First-principles data

## NTc [P63/mmc]
CHGNet 0.3.0 (machine-learned potential) results
cell volume: 39.25 Å³
number of atoms in the cell: 4

## AsBi3Te6 [Pm]
r²SCAN results
cell volume: 348.9 Å³
number of formula units Z: 1
volume per atom: 34.89 Å³

## AlNaS2 [C2]
r²SCAN results
cell volume: 521.6 Å³
number of atoms in the cell: 16

## Cs3Fr2H6Na [Cm]
PET-MAD-S 1.6+D3(BJ) (machine-learned potential) results
cell volume: 687.8 Å³
number of formula units Z: 2
volume per atom: 28.66 Å³

## BaCaCuO3 [C2/m]
r²SCAN+U results
cell volume (24 atoms): 350.9 Å³

## GaNaRb2Sb2 [Ibam]
r²SCAN+rVV10 results
cell volume: 818.2 Å³
number of formula units Z: 4

## LuNaNi6O8 [P1]
PBE+U results
cell volume: 170.9 Å³
number of atoms in the cell: 16

## Al4AsN2P [Pm]
MACE-MPA-0 (machine-learned potential) results
cell volume (Z = 1): 124.5 Å³